Simulation summary

Compound; Symmetry; Functional; Remark; Result
Fe₅Co₂MnPtNi; #6; PW91; another spin order may be lower; net magnetic moment 19.30 μB/formula unit
CsCdVCl₆; #5; r2SCAN+U+rVV10; -; magnetic moment 0.00 μB/formula unit
Ge2Si2OS7; I41/a; DFT-r2SCAN; -; net moment m per formula unit 0.00 μ_B
Sr₈Mn₂FeN₈; #12; DFT-r2SCAN; the magnetic order is undecided; net moment per formula unit 0.00 μB
CdSi(BO₃)₂; #148; DFT-r2SCAN; -; magnetic moment 0.00 μB per formula unit
Dy5Tc(BO3)6; P-1; DFT-r2SCAN; "4f moments left out; the magnetic order is undecided"; net moment m per formula unit 2.00 μ_B
Sr₂CoReO₆; #148; r2SCAN+U; -; net moment m per formula unit 2.0 μ_B
FeCo3; P2/m; DFT-PBEsol; -; magnetic moment per formula unit 7.25 μB
BiTe; #12; DFT-r2SCAN; -; magnetic moment 0.00 μB per formula unit
Ba₂TaVO₆; #139; r2SCAN+U; -; total magnetic moment 0.00 μB/formula unit
MnTa₂S₅; #63; r2SCAN+rVV10; -; magnetic moment per formula unit 0.00 μB
Li5BrCl4; R-3m; DFT-PBE; -; net magnetic moment 0.00 μB per formula unit